First-principles data

At the r2SCAN meta-GGA level, V4Ga3 [I4/mmm] shows a volume of the unit cell (14 atoms) of 202.6 Å³.
At the SevenNet-0 (machine-learned potential) level, Pd3Pt3NiSn [Amm2] shows a cell volume (Z = 2) of 249.6 Å³.
At the MACE-MPA-0 (machine-learned potential) level, CrB-type YCo shows a unit cell volume (8 atoms) of 162.6 Å³.
At the EAM (force field) level, TiPt3Al2 [P-3m1] shows a volume of the unit cell of 96.16 Å³ and a number of atoms in the cell of 6.
According to PET-MAD-S 1.6 (machine-learned potential), Ba2SrCaSe3S [P1] has a volume of the unit cell of 503.8 Å³ and a number of atoms in the cell of 16.
At the HSE06+D3 level, BiSeO4 [P-1] shows a cell volume V of 358.1 Å³ and a number of atoms in the cell of 24.
According to DFT (PBEsol), CaVO2 [R-3m] (remark: not the ground state) has a unit cell volume (hexagonal axes, 12 atoms) of 133.4 Å³.
At the PET-OMat-S (machine-learned potential) level, Pb4Sn4Se5STe2 [Fmm2] shows a volume of the unit cell of 1918 Å³ and a number of atoms in the cell of 64.